First-principles data

PBEsol run on BrCl3Cs2I2Sn in Fmm2 finished: conventional cell volume = 1292 Å³, number of atoms in the cell = 36
PBEsol run on Al2GaSb3 in Imm2 finished: unit cell volume (Z = 2) = 349.1 Å³
r2SCAN run on GeNa2SSe2 in Cmc2_1 finished: volume of the conventional unit cell (24 atoms) = 656.5 Å³, volume per atom = 27.35 Å³
PET-MAD-S 1.6 (machine-learned potential) run on AlSc2N3 in I4/mmm finished: cell volume V (Z = 2) = 124.8 Å³, volume per atom = 10.40 Å³
r2SCAN run on SrRhTeO6 in P312 finished: conventional cell volume (Z = 1) = 126.9 Å³
PBEsol run on AlCuPtRu in Pmmm finished: unit-cell volume = 52.72 Å³, number of formula units Z = 1
PET-OMAD-S (machine-learned potential) run on In6GaP5As2 in I4mm finished: unit cell volume = 583.9 Å³, number of formula units Z = 2
PBEsol run on Al3CoPtRh3 in P4mm finished: cell volume V (8 atoms) = 103.9 Å³
r2SCAN run on Mo2N4TiZr in Pmmm finished: unit-cell volume = 83.29 Å³, number of formula units Z = 1
r2SCAN run on CdPb4Te5 in I4/mmm finished: conventional cell volume (Z = 2) = 672.9 Å³
r2SCAN run on Al2CoMn in P4/mmm finished: unit-cell volume = 49.60 Å³, number of atoms in the cell = 4, volume per atom = 12.40 Å³
r2SCAN run on GeSi3TaTi3 in Pm finished: cell volume = 120.9 Å³, number of atoms in the cell = 8
PBEsol run on CuInSn in P2/m finished: unit cell volume (Z = 2) = 121.4 Å³
MACE-MPA-0 (machine-learned potential) run on hexagonal chromium disilicide finished: unit cell volume (Z = 3) = 107.1 Å³
r2SCAN+rVV10 run on Hf3Ni3Sb4 in I-43d finished: unit cell volume = 732.0 Å³, number of atoms in the cell = 40
r2SCAN+U run on CoF6Re in R-3 finished: unit cell volume (hexagonal axes) = 311.3 Å³, number of formula units Z = 3
MACE-MPA-0 (machine-learned potential) run on TaNb2N3 in R32 finished: unit cell volume (hexagonal axes) = 196.7 Å³, number of atoms in the cell = 18
revTPSS run on AlGaInSb3 in P3m1 finished: unit-cell volume (Z = 1) = 186.3 Å³, volume per atom = 31.05 Å³
r2SCAN run on AsCsSr in P4/nmm finished: volume of the conventional unit cell (Z = 2) = 249.0 Å³
r2SCAN+D3(BJ) run on gallium selenide (GaSe) in Cm finished: unit cell volume = 196.0 Å³, number of formula units Z = 4, volume per atom = 24.50 Å³
MACE-MPA-0 (machine-learned potential) run on CoMnO6Ti2 in R3 (remark: not the ground state) finished: cell volume (hexagonal axes) = 332.4 Å³, number of formula units Z = 3
LAK run on CsCl-type CsBr in Pm-3m finished: volume of the unit cell = 80.87 Å³, number of atoms in the cell = 2
r2SCAN run on AlCr6Ge in Pm-3 finished: unit cell volume (8 atoms) = 93.83 Å³
r2SCAN+rVV10 run on defect chalcopyrite HgAl2Se4 in I-4 finished: unit cell volume = 357.3 Å³, number of formula units Z = 2